## monoclinic CaGe(PO4)2 (C2/c), electrons
HSE06 with spin–orbit coupling results
maximum power factor per unit relaxation time (PF/τ) at 300 K: 5.7 ×10¹⁰ W/(m K² s)
maximum power factor per unit relaxation time (PF/τ) at 600 K: 17 ×10¹⁰ W/(m K² s)
maximum power factor per unit relaxation time (PF/τ) at 900 K: 28 ×10¹⁰ W/(m K² s)

## Sr3Zr2O7 (I4/mmm), holes
HSE06 with spin–orbit coupling results
maximum power factor per unit relaxation time (PF/τ) at 300 K: 8.6 ×10¹⁰ W/(m K² s)
maximum power factor per unit relaxation time (PF/τ) at 600 K: 25 ×10¹⁰ W/(m K² s)
maximum power factor per unit relaxation time (PF/τ) at 900 K: 36 ×10¹⁰ W/(m K² s)

## cubic Zn4OS3 (P-43m), electrons
HSE06 with spin–orbit coupling results
maximum S²σ/τ at 900 K for abs(S) ≥ 100 μV/K: 9.7 ×10¹⁰ W/(m K² s)

## monoclinic AgCd2GaSe4 (Pm), electrons
HSE06 with spin–orbit coupling results
maximum power factor per unit relaxation time (PF/τ) at 300 K: 1.6 ×10¹⁰ W/(m K² s)
maximum power factor per unit relaxation time (PF/τ) at 600 K: 3.6 ×10¹⁰ W/(m K² s)
maximum power factor per unit relaxation time (PF/τ) at 900 K: 5.8 ×10¹⁰ W/(m K² s)

## CoAsS (Pmn21), holes
HSE06 with spin–orbit coupling results
maximum power factor per unit relaxation time (PF/τ) at 300 K: 5.5 ×10¹⁰ W/(m K² s)
maximum power factor per unit relaxation time (PF/τ) at 600 K: 15 ×10¹⁰ W/(m K² s)
maximum power factor per unit relaxation time (PF/τ) at 900 K: 24 ×10¹⁰ W/(m K² s)

## Ag2ZnIn2S5 (Cm), holes
HSE06 with spin–orbit coupling results
maximum power factor per unit relaxation time (PF/τ) at 300 K: 7.1 ×10¹⁰ W/(m K² s)
maximum power factor per unit relaxation time (PF/τ) at 600 K: 13 ×10¹⁰ W/(m K² s)
maximum power factor per unit relaxation time (PF/τ) at 900 K: 18 ×10¹⁰ W/(m K² s)

## köttigite (Zn3(AsO4)2·8H2O), electrons
r2SCAN with spin–orbit coupling results
maximum power factor per unit relaxation time (PF/τ) at 300 K: 2.8 ×10¹⁰ W/(m K² s)
maximum power factor per unit relaxation time (PF/τ) at 600 K: 7.6 ×10¹⁰ W/(m K² s)
maximum power factor per unit relaxation time (PF/τ) at 900 K: 14 ×10¹⁰ W/(m K² s)

## monoclinic AgSnVO5 (C2/c), holes
r2SCAN with spin–orbit coupling results
remark: The undoped crystal's own electrons and holes change the coefficient by 10 μV/K or more up to 10¹⁸ per cm³ at 900 K, and the second set's often at heavier doping and lower temperature too. Those values hang on the gap, and on giving electrons and holes the same relaxation time. r2SCAN usually makes a gap too narrow. HSE06 gives these bands a gap of 2.76 eV; The holes are so heavy that they may hop rather than move in bands, which the calculation assumes
maximum power factor per unit relaxation time (PF/τ) at 300 K: 11 ×10¹⁰ W/(m K² s)
maximum power factor per unit relaxation time (PF/τ) at 600 K: 9.9 ×10¹⁰ W/(m K² s)
maximum power factor per unit relaxation time (PF/τ) at 900 K: 8.8 ×10¹⁰ W/(m K² s)

## Mg2CoH5 (P4/nmm), holes
r2SCAN with spin–orbit coupling results
remark: The undoped crystal's own electrons and holes change the coefficient by 10 μV/K or more up to 10¹⁹ per cm³ at 600 K and up to 10²⁰ at 900 K, and the second set's often at heavier doping and lower temperature too. Those values, of which some even have their sign reversed, hang on the gap, and on giving electrons and holes the same relaxation time. r2SCAN usually makes a gap too narrow. HSE06 gives these bands a gap of 1.32 eV
maximum power factor per unit relaxation time (PF/τ) at 300 K: 7.5 ×10¹⁰ W/(m K² s)
maximum power factor per unit relaxation time (PF/τ) at 600 K: 19 ×10¹⁰ W/(m K² s)
maximum power factor per unit relaxation time (PF/τ) at 900 K: 29 ×10¹⁰ W/(m K² s)

## orthorhombic Ba4P2O (Cmce), holes
r2SCAN with spin–orbit coupling results
remark: The undoped crystal's own electrons and holes change the coefficient by 10 μV/K or more up to 10¹⁸ per cm³ at 900 K, and the second set's often at heavier doping and lower temperature too. Those values hang on the gap, and on giving electrons and holes the same relaxation time. r2SCAN usually makes a gap too narrow. HSE06 gives these bands a gap of 1.58 eV
maximum power factor per unit relaxation time (PF/τ) at 300 K: 14 ×10¹⁰ W/(m K² s)
maximum power factor per unit relaxation time (PF/τ) at 600 K: 24 ×10¹⁰ W/(m K² s)

## YAgF4 (P4/mmm), holes
HSE06 with spin–orbit coupling results
remark: The holes are so heavy that they may hop rather than move in bands, which the calculation assumes
maximum power factor per unit relaxation time (PF/τ) at 300 K: 10 ×10¹⁰ W/(m K² s)
maximum power factor per unit relaxation time (PF/τ) at 600 K: 8.5 ×10¹⁰ W/(m K² s)
maximum power factor per unit relaxation time (PF/τ) at 900 K: 7.5 ×10¹⁰ W/(m K² s)

## tetragonal NaPrTiO4 (P4/nmm), electrons
r2SCAN with spin–orbit coupling results
maximum power factor per unit relaxation time (PF/τ) at 300 K: 8.9 ×10¹⁰ W/(m K² s)
maximum power factor per unit relaxation time (PF/τ) at 600 K: 17 ×10¹⁰ W/(m K² s)
maximum power factor per unit relaxation time (PF/τ) at 900 K: 24 ×10¹⁰ W/(m K² s)